DFT results

Sc₃Pt₂ intermetallic (space group P-3m1) / DFT-r2SCAN / G-modulus: 48.5 GPa / tensile modulus: 128 GPa / Poisson ratio (ν): 0.32 / ρ: 8.59 g/cm^3 / incompressibility K: 117 GPa / universal anisotropy index A^U: 0.47
Sc₂Fe₃Co intermetallic (space group R-3m) / DFT-r2SCAN / G-modulus: 76 GPa / tensile modulus: 189 GPa
ScRh₃Ge₂ (scandium rhodium germanide) (space group P6mm) / DFT-r2SCAN / G-modulus: 86 GPa / tensile modulus: 218 GPa
ScPo (space group P63/mmc) / DFT-r2SCAN / G-modulus: 25 GPa / tensile modulus: 65 GPa
V₂TiCrRbO₈ (space group Cm) / r²SCAN+U / G-modulus: 32 GPa / tensile modulus: 82 GPa
Li₄CoFe₃O₈ (lithium cobalt iron oxide) (space group Pmma) / DFT-r2SCAN / G-modulus: 84 GPa / tensile modulus: 210 GPa
CoNi₃ intermetallic (space group R-3m) / DFT-r2SCAN / G-modulus: 108 GPa / tensile modulus: 280 GPa / Poisson ratio (ν): 0.29 / ρ: 9.25 g/cm^3 / incompressibility K: 223 GPa / universal anisotropy index A^U: 1.1
C11H8FeN4O7 (space group P-1) / r²SCAN+rVV10 / G-modulus: 7.3 GPa / tensile modulus: 19.8 GPa / Poisson ratio (ν): 0.35 / ρ: 1.74 g/cm^3 / incompressibility K: 16.3 GPa / universal anisotropy index A^U: 6.8